First-principles data

VNa2O2N (Pna2_1) | r²SCAN+rVV10 | volume of the conventional unit cell: 336.5 Å³ | number of atoms in the cell: 24
Ga2InP2As (Imm2) | GFN1-xTB (tight binding) | volume of the conventional unit cell (12 atoms): 284.9 Å³
K2RuF6 (P-3m1) | SevenNet-l3i5 (machine-learned potential) | volume of the conventional unit cell (9 atoms): 140.5 Å³
Ti2Tl2O5 (C2/m) | r²SCAN | volume of the conventional unit cell (Z = 2): 291.8 Å³ | volume per atom: 16.21 Å³
Al3Ni2W3 (P-62m) | r²SCAN | volume of the conventional unit cell (Z = 1): 115.3 Å³
Ga (gallium) (P-1) | r²SCAN | volume of the conventional unit cell (3 atoms): 54.45 Å³
BiTeSe4 (P2/m) | rev-vdW-DF2 | volume of the conventional unit cell (6 atoms): 163.2 Å³
AgInTe2 (silver indium telluride) (P-4m2) | PET-OMat-S (machine-learned potential) | volume of the conventional unit cell (4 atoms): 140.1 Å³
Sn2RbCsCl6 (P4/mmm) | PET-OMat-S (machine-learned potential) | volume of the conventional unit cell: 355.1 Å³ | number of formula units Z: 1
Hf2ZnCaO6 (Imm2) | MS0 | volume of the conventional unit cell (20 atoms): 243.5 Å³
PbF2 (lead fluoride) (P4/nmm) | vdW-DF-cx | volume of the conventional unit cell (Z = 2): 93.42 Å³
PtLi8O6 (R-3) | LDA | volume of the conventional unit cell (hexagonal axes): 366.5 Å³ | number of formula units Z: 3